Computed values

Calculations on Fr6H2BrCl3 [Cm] with PBEsol yield a polycrystalline transverse sound velocity of 1.065 km s⁻¹ and a Debye characteristic temperature from elastic data of 102.5 K.
With r²SCAN, we obtain for InAl3PAs3 [Pmm2] a polycrystalline transverse sound velocity of 3.228 km s⁻¹ and a Debye characteristic temperature from elastic data of 373.3 K.